[r2SCAN] SrAgSn₄ (#11): shortest Ag–Sn bond length = 2.86 Å, closest Sn–Sn contact distance = 3.00 Å, shortest Sr–Sn bond length = 3.43 Å
[HSE06, corrected for spin-orbit coupling] α-Cs₃Sb₂Cl₉ (#150): formation energy = -1.50 eV atom⁻¹